DFT results

DFT (r2SCAN) predicts that Cu12La2Ni5 (#166) has a ⟨q_Bader⟩(La) of 1.51 e, a ⟨q_Bader⟩(Ni) of -0.18 e and a ⟨q_Bader⟩(Cu) of -0.18 e.

DFT (r2SCAN) predicts that C3InV4 (#194) has a ⟨q_Bader⟩(V) of 1.39 e, a ⟨q_Bader⟩(In) of -0.47 e and a ⟨q_Bader⟩(C) of -1.69 e.

DFT (r2SCAN) predicts that Cu3La2Zn2 (#12) has a ⟨q_Bader⟩(La) of 1.39 e, a ⟨q_Bader⟩(Cu) of -0.60 e and a ⟨q_Bader⟩(Zn) of -0.49 e.

DFT (r2SCAN) gives As7Ca2Co12 (#174) a ⟨q_Bader⟩(Ca) of 1.35 e, a ⟨q_Bader⟩(Co) of 0.10 e and a ⟨q_Bader⟩(As) of -0.56 e.

r²SCAN+rVV10 predicts that AgSbSr (#189) has a ⟨q_Bader⟩(Sr) of 1.37 e, a ⟨q_Bader⟩(Ag) of -0.21 e and a ⟨q_Bader⟩(Sb) of -1.16 e.

DFT (r2SCAN) gives AsHf2Sb (#160) a ⟨q_Bader⟩(Hf) of 1.56 e, a ⟨q_Bader⟩(Sb) of -1.32 e and a ⟨q_Bader⟩(As) of -1.81 e.

DFT (r2SCAN) predicts that Ca2Rh2Ge (Fdd2) has a ⟨q_Bader⟩(Ca) of 1.35 e, a ⟨q_Bader⟩(Rh) of -1.22 e and a ⟨q_Bader⟩(Ge) of -0.26 e.

DFT (r2SCAN) predicts that MnMo4Ta5 (#123) has a ⟨q_Bader⟩(Ta) of 0.59 e, a ⟨q_Bader⟩(Mo) of -0.58 e and a ⟨q_Bader⟩(Mn) of -0.67 e.

DFT (r2SCAN) gives Mg2Au9Zn (P4/mmm) a ⟨q_Bader⟩(Mg) of 1.65 e, a ⟨q_Bader⟩(Au) of -0.44 e and a ⟨q_Bader⟩(Zn) of 0.68 e.

DFT (r2SCAN) gives IrRh (#12) a ⟨q_Bader⟩(Rh) of 0.08 e and a ⟨q_Bader⟩(Ir) of -0.08 e.

DFT (r2SCAN) predicts that Y3IrAg (Fmmm) has a ⟨q_Bader⟩(Y) of 1.46 e, a ⟨q_Bader⟩(Ir) of -2.65 e and a ⟨q_Bader⟩(Ag) of -1.72 e.

DFT (r2SCAN) gives La5Si2 (#15) a ⟨q_Bader⟩(La) of 0.80 e and a ⟨q_Bader⟩(Si) of -2.01 e.